monoclinic TlGaSe2 | r²SCAN+rVV10 | calculated minimum direct band gap 1.61 eV
BaCuTaSe4 [P21/m] | r²SCAN+rVV10 | Ba-site V_zz 3.32 ×10²¹ V/m² | Ba-site field-gradient asymmetry parameter 0.83 | absolute value of the nuclear quadrupole coupling constant of barium 18.9 MHz | highest zero-field quadrupole resonance frequency of the Ba nuclei 10.5 MHz | Cu-site V_zz -2.18 ×10²¹ V/m² | Cu-site field-gradient asymmetry parameter 0.13
GaCmO3 [Pnma] | r2SCAN meta-GGA | ΔE_hull 15 meV per atom | energy of cohesion 5.86 eV per atom | D_calc 10.52 g/cm3 | total magnetic moment 0.00 μB per formula unit | ΔE_f with SOC -2.817 eV per atom
Cu3(SeO3)2Cl2 [P-1] | r2SCAN meta-GGA | effective mass of electrons 8.50 mₑ